Computed values

We ran r2SCAN+rVV10 on I41/amd Sn(100) on I4/mmm Bi2O2Se(101) (remark: this method failed a lab check: work of separation) and found that its W_sep is 0.57 J/m2.

We ran r2SCAN on SrAlF6 (space group R-3m) and found that its number of 3p electrons per aluminum atom in filled states is 0.4, its occupied Al 3p band centre relative to E_F is -3.04 eV, its number of 2p electrons per fluorine atom in filled states is 5.6 and its occupied F 2p band centre relative to E_F is -1.81 eV.

When Li replacing Cd (Li_Cd) in ordered Cd0.2Zn0.8Se (space group R3m) is calculated with HSE06 (remark: further charges may be stable), the (0/-1) thermodynamic transition level above the valence band edge is 0.25 eV and the (0/-1) thermodynamic transition level below the conduction band edge is 1.65 eV.

When Ca6PoSe5 (space group C2/m) is calculated with r2SCAN + spin-orbit coupling, the r2SCAN+SOC band gap is 1.82 eV.